DFT results

Q: What does r2SCAN with HSE06 band edges give for a native As interstitial in chalcopyrite ZnGeAs<sub>2</sub> (under the most favorable growth conditions for the defect)?
A: The formation energy at the VBM for charge state +3 is 3.29 eV, the formation energy at the VBM for charge state +2 is 3.00 eV, the formation energy at the VBM for charge state +1 is 2.71 eV, the formation energy at the VBM for charge state 0 is 3.21 eV, the formation energy at the VBM for charge state -1 is 3.90 eV and the formation energy at the VBM for charge state -2 is 5.85 eV.